Computed values

| Compound | Space group | Functional | Result |
|---|---|---|---|
| C15H12BF4N3O | P-1 | r²SCAN+rVV10 | C 2p orbital occupancy per atom 2.7; mean energy of the filled carbon 2p states measured from the valence band edge -4.94 eV; H 1s orbital occupancy per atom 0.6; mean energy of the filled hydrogen 1s states measured from the valence band edge -6.12 eV; B 2p orbital occupancy per atom 0.8; mean energy of the filled boron 2p states measured from the valence band edge -6.49 eV |
| Ce2Cs2TeS3 | P3m1, no. 156 | r²SCAN+rVV10 | Cs 5p orbital occupancy per atom 6.0; mean energy of the filled cesium 5p states measured from the valence band edge -9.62 eV; Ce 5d orbital occupancy per atom 1.7; Ce 4f orbital occupancy per atom 1.2; mean energy of the filled cerium 4f states measured from the valence band edge -0.33 eV; Te 5s orbital occupancy per atom 1.7 |